Simulation summary

formula & space group & theory & result \\
\hline
monoclinic Pd$_2$Au$_5$Zn$_5$ intermetallic & No. 12 & r2SCAN meta-GGA & unit-cell volume (24 atoms) 383.3 Å³ \\
half-Heusler YNiBi & - & vdW-DF2 & unit-cell volume (Z = 4) 298.6 Å³; volume per atom 24.89 Å³ \\
tetragonal AGSe (AgGaSe$_2$) & No. 84 & DFT-LDA & unit-cell volume (8 atoms) 217.0 Å³; volume per atom 27.12 Å³ \\
ScNbO4 & P21 & MACE-MPA-0 (machine-learned potential) & unit-cell volume 136.0 Å³; number of formula units Z 2 \\
orthorhombic Cu2 S3 Se1 Si1 Zn1 & No. 40 & DFT (PBEsol) & unit-cell volume (32 atoms) 589.5 Å³ \\
rhombohedral As4 Bi3 Sb1 Sc4 Y4 & No. 160 & PET-OMat-S (machine-learned potential) & unit-cell volume (hexagonal axes, 48 atoms) 1235 Å³; volume per atom 25.73 Å³ \\
Na26YNb7O32 & P1 & r2SCAN meta-GGA & unit-cell volume 814.4 Å³; number of formula units Z 1 \\
ScIn3S6 & I41/amd & r2SCAN meta-GGA & unit-cell volume (80 atoms) 1898 Å³ \\
tetragonal indium scandium aluminum nitride (InScAl$_2$N$_4$) & No. 111 & PET-OMat-S (machine-learned potential) & unit-cell volume (8 atoms) 102.7 Å³ \\
RbInTe & Cmcm & r²SCAN+rVV10 & unit-cell volume 462.8 Å³; number of formula units Z 4 \\
trigonal TaTiMo intermetallic & No. 156 & PET-OMat-S (machine-learned potential) & unit-cell volume (3 atoms) 50.63 Å³ \\
tetragonal IrAl$_2$ intermetallic & No. 123 & MACE-MPA-0 (machine-learned potential) & unit-cell volume (Z = 1) 51.04 Å³ \\
rhombohedral Ba$_2$IrCu intermetallic & No. 160 & SOGGA11 & unit-cell volume (hexagonal axes, 12 atoms) 477.2 Å³ \\
monoclinic CH$_8$BLiN$_2$O & No. 15 & r²SCAN+rVV10 & unit-cell volume (112 atoms) 954.2 Å³ \\
monoclinic rubidium strontium lead selenide (Rb$_2$SrPb$_2$Se$_4$) & No. 12 & r²SCAN+rVV10 & unit-cell volume 608.4 Å³; number of atoms in the cell 18 \\
orthorhombic C5 Pb1 Si4 & No. 44 & PET-OMat-S (machine-learned potential) & unit-cell volume 235.7 Å³; number of formula units Z 2 \\